Calculations on In3 O6 Sn1 (R$\bar{3}$, #148) with DFT (r2SCAN) yield a S$_{vib}$(50 K) of 16 J/(mol K), a S$_{vib}$(100 K) of 59 J/(mol K), a S$_{vib}$(200 K) of 153 J/(mol K), a S$_{vib}$(298 K) of 230 J/(mol K), a S$_{vib}$(600 K) of 388 J/(mol K) and a S$_{vib}$(1000 K) of 511 J/(mol K).